monoclinic Sr2Ru3O8(31-1) surface (space group C2/m), O-terminated, with O and Ru beneath / DFT-r2SCAN / outward relaxation of surface O atoms relative to the slab center -0.13 Å
orthorhombic Cd3ZnO4 (space group Cmmm) / r2SCAN + spin-orbit coupling (remark: The undoped crystal's own electrons and holes change the coefficient by 10 μV/K or more up to 10¹⁹ per cm³ at 300 K, up to 10²⁰ at 600 K and up to 10²⁰ at 900 K, and the second set's often at heavier doping and lower temperature too. Those values, of which some even have their sign reversed, hang on the gap, and on giving electrons and holes the same relaxation time. r2SCAN usually makes a gap too narrow. HSE06 gives these bands a gap of 0.92 eV) / undoped Seebeck coefficient at 300 K in the density-of-states scattering model -192 μV K⁻¹ / undoped Seebeck coefficient at 600 K in the density-of-states scattering model -122 μV K⁻¹ / undoped Seebeck coefficient at 900 K in the density-of-states scattering model -98 μV K⁻¹